DFT results

Co2GeSi (space group P21, no. 4) was studied in PBE, where its unit cell volume equals 93.64 Å³ and its number of formula units Z equals 2.
Within r2SCAN, the magnesium chromium arsenide MgCrAs (space group P4/nmm, no. 129) is found to have a cell volume V of 106.0 Å³ and a number of formula units Z of 2.